Task: estimate the DFT-r2SCAN result for c-BN(001) with a ScB₂ overlayer.
Answer: specific interface energy γ_i 2.99 J/m2

Task: estimate the DFT-r2SCAN result for GaN(0001) with a Sc₅Si₃ overlayer.
Answer: specific interface energy γ_i -0.49 J/m2

Q: What does DFT-r2SCAN give for β-Ga₂O₃(001) with an AuIn₂ overlayer?
A: The specific interface energy γ_i is 1.37 J/m2.

Task: estimate the DFT-r2SCAN result for AlGaSb₂(001) with a CoSi₂ overlayer.
Answer: specific interface energy γ_i 1.53 J/m2